{"compound": "CaPtGa4", "space_group": "Cmcm", "method": "DFT (r2SCAN)", "electron occupation of the 5d subshell per platinum atom": 9.0, "platinum 5d band centre (filled states only, Fermi level at zero) [eV]": -4.05, "electron occupation of the 4s subshell per gallium atom": 1.2, "gallium 4s band centre (filled states only, Fermi level at zero) [eV]": -6.23, "electron occupation of the 4p subshell per gallium atom": 2.2, "gallium 4p band centre (filled states only, Fermi level at zero) [eV]": -3.44}
{"compound": "FeIr₅", "space_group": "C2/m, No. 12", "method": "DFT (r2SCAN)", "incompressibility [GPa]": 330}
{"compound": "Pd₃Ga", "space_group": "Pm3̄m, No. 221", "method": "AM05", "average volume per atom [Å³/atom]": 14.4}
{"compound": "CdV₂O₆", "space_group": "C2/m, No. 12", "method": "DFT-PBEsol", "computed direct gap Eg,dir [eV]": 2.494}
{"compound": "Ag₂InGaTe₂Se₂", "space_group": "C2, No. 5", "system": "electrons as charge carriers", "method": "HSE06 + spin-orbit coupling", "Seebeck coefficient S at T = 600 K and doping concentration 1e+18 cm⁻³ [uV/K]": -298, "Seebeck coefficient S at T = 600 K and doping concentration 1e+19 cm⁻³ [uV/K]": -129, "Seebeck coefficient S at T = 600 K and doping concentration 1e+20 cm⁻³ [uV/K]": -43}
{"compound": "Ta₄Ni₄B₃(112̄0) surface", "space_group": "P6̄m2, No. 187", "system": "ISPIN = 1", "method": "DFT (r2SCAN)", "electron work function [eV]": 4.40}
{"compound": "InAsSe₃", "space_group": "P2₁/m, No. 11", "method": "r²SCAN+rVV10", "total magnetic moment per atom [Bohr magnetons per atom]": 0.00}
{"compound": "SrZrO₂S", "space_group": "P4mm, No. 99", "method": "DFT-PBEsol", "elastic constant C13 [GPa]": 74.52, "elastic constant C33 [GPa]": 87.19, "elastic constant C44 [GPa]": 30.42, "Poisson's ratio (Hill)": 0.312, "aggregate compressional wave velocity VP [km/s]": 5.735, "polycrystalline shear wave velocity [km/s]": 2.997}
{"compound": "AgMnP₂S₆", "space_group": "C2, No. 5", "method": "hybrid DFT (HSE06)", "computed lowest direct bandgap [eV]": 0.50}
{"compound": "C16H16ClNO3", "space_group": "P21", "method": "r²SCAN+rVV10", "m* of holes at 23° from the normal to (100) [m₀]": 2.7, "b-axis hole effective mass [m₀]": 11, "hole mass 3° off [101̄] [m₀]": 44}
{"compound": "YTiC", "space_group": "P4/nmm, No. 129", "method": "TM", "enthalpy of formation [eV atom⁻¹]": -0.28}
{"compound": "C14 ScFe2", "space_group": "P63/mmc", "method": "DFT (r2SCAN)", "modulus of rigidity (G) [GPa]": 55, "Young modulus [GPa]": 142}
{"compound": "TaTiIr10", "space_group": "Pmmm", "system": "1 + 1 superlattice", "method": "vdW-DF", "computed E_gap [eV]": 0.00}
{"compound": "amorphous Ta80Ti20 oxide", "method": "r²SCAN+rVV10", "remark": "a learned potential made the glass", "average Z*(O) [e]": -2.54, "average Z*(Ta) [e]": 6.33, "average Z*(Ti) [e]": 5.12}
{"compound": "NiRhIr₂", "space_group": "I4̄m2, No. 119", "method": "r²SCAN + spin-orbit coupling", "MAE density [MJ/m³]": 2.40, "MAE [meV per magnetic atom]": 0.79, "μ₀H_a [T]": 24, "dimensionless magnetic hardness (κ)": 6.83, "theoretical (BH)_max [kJ/m³]": 13, "spin magnetisation [T]": 0.25}
{"compound": "LaAgAuGe₂", "space_group": "I4̄m2, No. 119", "method": "DFT (r2SCAN)", "modulus of rigidity (G) [GPa]": 44.9, "Young modulus [GPa]": 116, "Poisson's ratio": 0.30, "ρ [g/cm^3]": 9.38, "bulk modulus [GPa]": 94.4, "elastic anisotropy (universal index)": 0.28}
{"compound": "B2 FeSi", "method": "DFT (r2SCAN)", "reflectivity at 450 nm [%]": 43, "reflectivity at 550 nm [%]": 50, "reflectivity at 633 nm [%]": 45, "reflectivity at 650 nm [%]": 44}
{"compound": "Ag3CuCl8", "space_group": "C2/m", "method": "r²SCAN+U+rVV10", "total magnetic moment per atom [Bohr magnetons per atom]": 0.00}
{"compound": "Y₂Au₂Ga₃", "space_group": "C2/m, No. 12", "method": "DFT (r2SCAN)", "electric field gradient Vzz at Y [×10²¹ V/m²]": 1.62, "asymmetry parameter η of the Y EFG tensor": 0.61}
{"compound": "BiScSe3", "space_group": "P21/m", "system": "(10-2) surface, ending in Se over BiSe, Sc and Se, from the bulk band edges", "method": "hybrid DFT (HSE06)", "E_vac − E_VBM [eV]": 5.85}
{"compound": "SrAgSbSe₃", "space_group": "P2₁/m, No. 11", "system": "121Sb nuclear gamma resonance (NGR) spectrum", "method": "r²SCAN+rVV10", "Sb isomer shift δ (vs. InSb) [mm/s]": -8.20, "Mössbauer quadrupole coupling of antimony [mm/s]": 2.98, "electric field gradient Vzz at Sb [×10²¹ V/m²]": -6.80, "asymmetry parameter η of the Sb EFG tensor": 0.04}
{"compound": "orthorhombic BaAg₂ (011)/tetragonal Zr₃GeO₈ (101)", "method": "r²SCAN+rVV10 with HSE06 band edges", "remark": "this method failed a lab check: a barrier's change between two metals on one substrate", "Schottky barrier Φn [eV]": 1.27, "Schottky barrier Φp [eV]": 4.45}
{"compound": "SiI4", "space_group": "I-42m", "method": "HSE06+D3", "lowest zone-centre optic mode frequency (negative when imaginary) [cm-1]": 21.57}
{"compound": "Cd₂MgS₃", "space_group": "P6₃mc, No. 186", "method": "hybrid DFT (HSE06)", "computed E_gap [eV]": 2.71}
{"compound": "Tl3La3NpS8", "space_group": "R-3m", "method": "r²SCAN+rVV10", "total magnetic moment per atom [Bohr magnetons per atom]": 0.00}
{"compound": "ScZrTi₂As₂", "space_group": "I4mm, No. 107", "system": "using the ScZrTi₂Sb₂ cell parameters", "method": "hybrid DFT (HSE06)", "lowest zone-centre optic mode frequency (negative when imaginary) [cm-1]": 111.3}
{"compound": "Ti₂TeS₂", "space_group": "P2₁/m, No. 11", "method": "hybrid DFT (HSE06)", "computed lowest direct bandgap [eV]": 0.31, "bandgap calculated with spin–orbit coupling (SOC) [eV]": 0.15, "computed smallest direct gap including spin–orbit coupling (SOC) [eV]": 0.19}
{"compound": "CsHg2Np3Cl12", "space_group": "C2/m", "method": "r²SCAN+U", "Hg-projected spin moment magnitude from a calculation with spin-orbit coupling [Bohr magnetons]": 0.14, "total ms (with SOC) [μB per formula unit]": 9.63}
{"compound": "double perovskite La₂MgPtO₆", "system": "samarium atom occupying a lanthanum lattice site (Sm_La), at the chemical potential limit most favorable to the defect", "method": "r²SCAN with HSE06 band edges", "remark": "further charges may be stable", "defect formation enthalpy with the Fermi energy at midgap [eV]": 0.15}
{"compound": "Sr₂RhPdGa₄", "space_group": "Amm2, No. 38", "method": "DFT (r2SCAN)", "partial DOS of Sr 4d states at EF per eV and Sr atom": 0.37, "partial DOS of Rh 4d states at EF per eV and Rh atom": 0.52, "partial DOS of Pd 4d states at EF per eV and Pd atom": 0.17, "partial DOS of Ga 4s states at EF per eV and Ga atom": 0.048, "partial DOS of Ga 4p states at EF per eV and Ga atom": 0.43}
{"compound": "Cs₃YF₆", "space_group": "I4/mmm, No. 139", "method": "diffusion Monte Carlo on cohesion (with LDA's fixed nodes)", "DMC atomization energy per atom [eV atom⁻¹]": 4.708}
{"compound": "La12Al5Sn", "space_group": "Immm", "method": "DFT (r2SCAN)", "electric field gradient Vzz at Sn [×10²¹ V/m²]": -7.28, "asymmetry parameter η of the Sn EFG tensor": 0.90}